DFT results

Crystal, Symmetry, Functional, Cell volume [Å³], Number of formula units Z, Volume per atom [Å³]
cubic NaPbSb, #216, r²SCAN+D3(BJ), 406.3, 4, 33.86